DFT results

Within MACE-MPA-0 (machine-learned potential), CSi3 in P3m1 is found to have a unit cell volume (4 atoms) of 58.31 Å³ and a volume per atom of 14.58 Å³.
Within DFT (r2SCAN), Ba2MnVO6 in Pmm2, orthorhombic is found to have a unit cell volume of 128.3 Å³, a number of formula units Z of 1 and a volume per atom of 12.83 Å³.
fergusonite LaNbO4 in C2/c was studied in CHGNet 0.3.0 (machine-learned potential), where its unit cell volume equals 345.3 Å³ and its number of atoms in the cell equals 24.
CaHg2Sb in Cmcm, orthorhombic was studied in r²SCAN+rVV10, where its volume of the unit cell (Z = 4) equals 406.9 Å³.